Computed values

According to PBEsol, Ti4SiN2 (Cmcm) has a min. plasma freq. over all directions of 2.00 eV, a highest Drude plasma frequency along any direction of 4.09 eV, an intraband plasma frequency for a-axis polarisation of 4.09 eV, a plasma frequency for light polarized along b of 2.00 eV, a Drude plasma frequency for E ∥ c of 2.94 eV and an rms electron velocity at the Fermi level of 2.96 10⁵ m/s.